Computed values

compound & space group & theory & result & observed \\
\hline
pyrophanite (MnTiO3) & - & DFT (r2SCAN) & shear modulus 68 GPa; E 182 GPa & - \\
Mn3Rh2Se8 & C2/m, no. 12 & DFT (r2SCAN) & shear modulus 24.5 GPa; E 62.2 GPa; Poisson ratio (ν) 0.27; density 5.89 g/cm3; bulk modulus B 39.8 GPa; Ranganathan–Ostoja-Starzewski anisotropy index 1.6 & - \\
Zr6CoPd & I4/mmm, no. 139 & DFT (r2SCAN) & shear modulus 47.5 GPa; E 124 GPa; Poisson ratio (ν) 0.31; density 7.26 g/cm3; bulk modulus B 109 GPa; Ranganathan–Ostoja-Starzewski anisotropy index 0.73 & - \\
BaSr8Ca4 & I4/m, no. 87 & DFT (r2SCAN) & shear modulus 6.8 GPa; E 17.5 GPa; Poisson ratio (ν) 0.28; density 2.42 g/cm3; bulk modulus B 13.5 GPa; Ranganathan–Ostoja-Starzewski anisotropy index 5.5 & - \\
brushite CaHPO4·2H2O & - & r²SCAN+rVV10 & shear modulus 22.8 GPa; E 60.2 GPa; Poisson ratio (ν) 0.32; density 2.40 g/cm3; bulk modulus B 55.1 GPa; Ranganathan–Ostoja-Starzewski anisotropy index 1.1 & shear modulus = 24 GPa (powder, isotropic compact, extrapolated from high pressure to full density, ultrasonic wave propagation), Young's modulus = 63.3 GPa (powder, isotropic compact, extrapolated from high pressure to full density, ultrasonic wave propagation), Poisson's ratio = 0.31 (powder, isotropic compact, extrapolated from high pressure to full density, ultrasonic wave propagation), density = 2.32 g/cm³ (brushite), bulk modulus = 55 GPa (ultrasonic) \\
C14H14O2 & P-1, no. 2 & r²SCAN+rVV10 & shear modulus 3.9 GPa; E 10.5 GPa; Poisson ratio (ν) 0.35; density 1.40 g/cm3; bulk modulus B 11.7 GPa; Ranganathan–Ostoja-Starzewski anisotropy index 7.8 & - \\
GdCoGa5 & P4/mmm, no. 123 & DFT (r2SCAN) & shear modulus 63 GPa; E 154 GPa & - \\
PtAg & P-6m2, no. 187 & DFT (r2SCAN) & shear modulus 59 GPa; E 160 GPa & - \\
ThC & P63/mmc & DFT (r2SCAN) & shear modulus 58 GPa; E 152 GPa & - \\
Cu2SiTe2Se & Cmc21, no. 36 & DFT (r2SCAN) & shear modulus 28.6 GPa; E 74.2 GPa; Poisson ratio (ν) 0.30; density 5.61 g/cm3; bulk modulus B 61.4 GPa; Ranganathan–Ostoja-Starzewski anisotropy index 0.34 & - \\
MgPt5Al2 & I4/mmm, no. 139 & DFT (r2SCAN) & shear modulus 78.6 GPa; E 208 GPa; Poisson ratio (ν) 0.32; density 14.8 g/cm3; bulk modulus B 197 GPa; Ranganathan–Ostoja-Starzewski anisotropy index 0.35 & - \\
Ca2ZnGe3 & P63/mmc, no. 194 & DFT (r2SCAN) & shear modulus 37.8 GPa; E 93 GPa & - \\
Ti9Fe2Ru18B8 & P4/mbm & DFT (r2SCAN) & shear modulus 137 GPa; E 350 GPa & - \\
SrScF5 & Immm, no. 71 & DFT (r2SCAN) & shear modulus 26.2 GPa; E 69.6 GPa; Poisson ratio (ν) 0.33; density 3.09 g/cm3; bulk modulus B 64.9 GPa; Ranganathan–Ostoja-Starzewski anisotropy index 8.3 & - \\
LiPd2Cu2 & R-3m & DFT (r2SCAN) & shear modulus 37 GPa; E 103 GPa & - \\
Mg5In3 & Cmmm, no. 65 & DFT (r2SCAN) & shear modulus 19.2 GPa; E 50.5 GPa; Poisson ratio (ν) 0.32; density 4.30 g/cm3; bulk modulus B 45.8 GPa; Ranganathan–Ostoja-Starzewski anisotropy index 0.19 & - \\
LaRh2Ga & Pmmn & DFT (r2SCAN) & shear modulus 28.3 GPa; E 77.4 GPa; Poisson ratio (ν) 0.37; density 8.86 g/cm3; bulk modulus B 97.3 GPa; Ranganathan–Ostoja-Starzewski anisotropy index 0.83 & - \\
SbBO3 & Cc & r²SCAN+rVV10 & shear modulus 23.5 GPa; E 57.5 GPa; Poisson ratio (ν) 0.22; density 4.38 g/cm3; bulk modulus B 26.0 GPa; Ranganathan–Ostoja-Starzewski anisotropy index 2.4 & - \\
Sc5Zn2Te & I4/mcm, no. 140 & DFT (r2SCAN) & shear modulus 44.3 GPa; E 110 GPa; Poisson ratio (ν) 0.24; density 4.72 g/cm3; bulk modulus B 71.8 GPa; Ranganathan–Ostoja-Starzewski anisotropy index 0.23 & - \\
MnFe3B4 & Pmm2 & DFT (r2SCAN) & shear modulus 180 GPa; E 433 GPa; Poisson ratio (ν) 0.20; density 6.73 g/cm3; bulk modulus B 240 GPa; Ranganathan–Ostoja-Starzewski anisotropy index 0.13 & - \\
CuAu2 & I4/mmm, no. 139 & DFT (r2SCAN) & shear modulus 27.1 GPa; E 76.8 GPa; Poisson ratio (ν) 0.42; density 16.3 g/cm3; bulk modulus B 152 GPa; Ranganathan–Ostoja-Starzewski anisotropy index 1.0 & - \\
Mg2BiN & R-3m, no. 166 & DFT (r2SCAN) & shear modulus 38.2 GPa; E 98.1 GPa; Poisson ratio (ν) 0.28; density 6.41 g/cm3; bulk modulus B 73.1 GPa; Ranganathan–Ostoja-Starzewski anisotropy index 4.9 & - \\
Zr2Ru4Ga3 & C2/m, no. 12 & DFT (r2SCAN) & shear modulus 57.2 GPa; E 156 GPa; Poisson ratio (ν) 0.36; density 9.49 g/cm3; bulk modulus B 188 GPa; Ranganathan–Ostoja-Starzewski anisotropy index 2.3 & - \\
HfMo3 & Immm, no. 71 & DFT (r2SCAN) & shear modulus 84.0 GPa; E 223 GPa; Poisson ratio (ν) 0.33; density 11.6 g/cm3; bulk modulus B 215 GPa; Ranganathan–Ostoja-Starzewski anisotropy index 0.41 & - \\